First-principles data

Within r2SCAN meta-GGA, brownmillerite-type Ca2Al2O5 (remark: signs depend on the cell's orientation) is found to have a linear electrooptic coefficient r33 (electronic only) of -0.16 pm/V, a linear electrooptic coefficient r13 (electronic only) of 0.06 pm/V, a linear electrooptic coefficient r51 (electronic only) of 0.06 pm/V, a linear electrooptic coefficient r23 (electronic only) of 0.08 pm/V and a linear electrooptic coefficient r42 (electronic only) of 0.08 pm/V. cubic Laves phase NdPt2 was studied in r2SCAN meta-GGA, where its bulk modulus B equals 168 GPa.